Calculated properties

## SiGe (Pmma, orthorhombic), (100) biaxial strain, ε = +1.2%
PET-MAD-S 1.6 (machine-learned potential) results
lowest optical phonon frequency at Γ (imaginary shown as negative): 113.2 cm⁻¹

## hcp ruthenium, at 6 GPa
DFT (LDA) results
lowest optical phonon frequency at Γ (imaginary shown as negative): 204.3 cm⁻¹

## WTa₂N₃ (P-62m, hexagonal)
MACE-MPA-0 (machine-learned potential) results
lowest optical phonon frequency at Γ (imaginary shown as negative): 54.41 cm⁻¹

## Sc2InN3 (I4/mmm), -0.75% biaxial strain in the (001) plane
DFT-PBEsol results
lowest optical phonon frequency at Γ (imaginary shown as negative): 134.7 cm⁻¹
mean κ_lat (T = 300 K): 17.38 W/(m K)
in-plane (⊥ c) lattice thermal conductivity at 300 K: 20.14 W/(m K)
Tr(κ_L)/3 at 300 K with zero isotopic mass variance: 17.40 W/(m K)

## Ga₂Al₂Sr (P-3m1, trigonal)
DFT-r2SCAN results
lowest optical phonon frequency at Γ (imaginary shown as negative): 98.04 cm⁻¹

## Hf2NbCN2 (P3m1)
PET-OMAD-S (machine-learned potential) results
lowest optical phonon frequency at Γ (imaginary shown as negative): 103.9 cm⁻¹

## Pt2Si (I4/mmm), +1.5% biaxial strain in the (001) plane
revPBE results
lowest optical phonon frequency at Γ (imaginary shown as negative): 131.9 cm⁻¹

## TiGeC2 (P63mc), +1.6% biaxial strain in the (0001) plane
PET-OMat-S+D3(BJ) (machine-learned potential) results
lowest optical phonon frequency at Γ (imaginary shown as negative): 79.56 cm⁻¹

## wurtzite zinc oxide
Tersoff (force field) results
lowest optical phonon frequency at Γ (imaginary shown as negative): 115.8 cm⁻¹

## lutetium (P6₃/mmc, hexagonal), +2% uniaxial deformation along [0001], cell otherwise fixed
PET-OMAD-S (machine-learned potential) results
lowest optical phonon frequency at Γ (imaginary shown as negative): 63.17 cm⁻¹

## alpha-GeTe (R3m), -1% biaxial strain in the (0001) plane
DFT-PBE results
lowest optical phonon frequency at Γ (imaginary shown as negative): 97.34 cm⁻¹

## HfSiC₂ (P3m1, trigonal)
PET-OMat-S (machine-learned potential) results
lowest optical phonon frequency at Γ (imaginary shown as negative): 150.5 cm⁻¹